Task: estimate the r²SCAN result for Ba3Si2B6O16 (P-1).
Answer: principal component of the electric field gradient at the silicon site -1.30 ×10²¹ V/m² and electric field gradient asymmetry η at the silicon nucleus 0.75